Computed values

Compound  Symmetry  Method  Result
Hg3ZnTe4  No. 115  AM05  cell volume V (8 atoms) 274.0 Å³; volume per atom 34.24 Å³
KCd2AlO4  I-42m  DFT-r2SCAN  unit cell volume 231.0 Å³; number of formula units Z 2
LiLuSi2N4  No. 7  DFT-r2SCAN  cell volume 177.3 Å³; number of atoms in the cell 16
FeCo4Al3  No. 123  DFT-r2SCAN  unit cell volume 91.12 Å³; number of atoms in the cell 8
AgCuIn  No. 187  DFT-r2SCAN  unit cell volume (12 atoms) 205.2 Å³; volume per atom 17.10 Å³
TiRuPtSn  No. 44  DFT-PBEsol  conventional cell volume (8 atoms) 125.0 Å³
La3Cu3Bi4  No. 220  r2SCAN+rVV10  conventional cell volume (40 atoms) 1009 Å³; volume per atom 25.23 Å³
BaCa8AsP5  No. 1  DFT-r2SCAN  cell volume V 426.6 Å³; number of atoms in the cell 15
CdSnSiS4  No. 82  r2SCAN+rVV10  cell volume V (Z = 2) 315.8 Å³
DyWN2  C2/m  DFT-r2SCAN  cell volume (Z = 4) 191.4 Å³; volume per atom 11.96 Å³
Mg3NTe2  No. 139  r2SCAN+rVV10  unit-cell volume 525.8 Å³; number of formula units Z 4; volume per atom 21.91 Å³
ZrTaCo3Ni  No. 160  EAM (force field)  unit cell volume (hexagonal axes) 240.3 Å³; number of atoms in the cell 18; volume per atom 13.35 Å³
aluminum vanadate  No. 63  DFT-r2SCAN  conventional cell volume (24 atoms) 258.2 Å³; volume per atom 10.76 Å³
EuAg2Zn2  No. 139  DFT-PBEsol  unit-cell volume 197.7 Å³; number of atoms in the cell 10
InBAsSb  R3m  PET-MAD-S 1.6 (machine-learned potential)  volume of the conventional unit cell (hexagonal axes, 12 atoms) 275.9 Å³; volume per atom 22.99 Å³
Zr4Cu4Si3Ge  No. 6  PET-OMat-S (machine-learned potential)  unit-cell volume 188.9 Å³; number of formula units Z 1; volume per atom 15.74 Å³
InAlGa3Sb5  No. 6  CHGNet 0.3.0 (machine-learned potential)  unit cell volume (20 atoms) 623.2 Å³
Ba2CdZrO5  Ima2  DFT-r2SCAN  conventional cell volume (36 atoms) 609.1 Å³
Ta2Nb2P3N  No. 5  DFT-PBEsol  cell volume (Z = 2) 229.9 Å³; volume per atom 14.37 Å³
SrScHf2N4  No. 166  DFT-PBEsol  unit-cell volume (hexagonal axes) 300.7 Å³; number of atoms in the cell 24
Tl4STe  P-1  PET-MAD-S 1.6 (machine-learned potential)  volume of the conventional unit cell 203.3 Å³; number of formula units Z 1
Ce2CuO4  No. 139  DFT-PBEsol  volume of the conventional unit cell 180.7 Å³; number of formula units Z 2; volume per atom 12.91 Å³
Li15Cu8Sb6  No. 166  DFT-r2SCAN  unit cell volume (hexagonal axes, 87 atoms) 1322 Å³; volume per atom 15.20 Å³
SbSCl  P21/m  r2SCAN+D4  cell volume (Z = 2) 170.5 Å³; volume per atom 28.42 Å³
SrPdAg  No. 187  DFT-PBEsol  cell volume V 71.89 Å³; number of atoms in the cell 3; volume per atom 23.96 Å³
Ga2HfO5  No. 15  DFT-r2SCAN  volume of the conventional unit cell 349.8 Å³; number of formula units Z 4
In2SeS  No. 164  MACE-MPA-0+D3(BJ) (machine-learned potential)  volume of the conventional unit cell 230.4 Å³; number of formula units Z 2
Li3PdH3  No. 123  DFT-PBEsol  unit cell volume 64.12 Å³; number of formula units Z 1
Ag3NbSeTe3  R3m  DFT-r2SCAN  conventional cell volume (hexagonal axes, Z = 3) 771.5 Å³; volume per atom 32.14 Å³
CuBiO2  No. 99  DFT-PBEsol  unit cell volume (4 atoms) 55.91 Å³
CsGaBr6  No. 1  DFT-r2SCAN  conventional cell volume 321.0 Å³; number of atoms in the cell 8; volume per atom 40.12 Å³
bismuth scandate  No. 14  DFT-r2SCAN  unit cell volume 280.0 Å³; number of atoms in the cell 20; volume per atom 14.00 Å³